{"compound": "AcBrCl2", "space_group": "Pm", "method": "r2SCAN+rVV10", "electrons per atom (filled shells, Ac 6d)": 1.6, "electrons per atom (filled shells, Ac 5f)": 0.4, "band centre from the valence band top (filled shells, Ac 5f) [eV]": -1.46, "electrons per atom (filled shells, Br 4p)": 5.3, "band centre from the valence band top (filled shells, Br 4p) [eV]": -0.96, "electrons per atom (filled shells, Cl 3p)": 5.4}